Within HSE06, RhCr2NaO8 (C2/m) is found to have a theoretical direct band gap of 2.32 eV and a theoretical SOC-corrected band gap of 2.10 eV.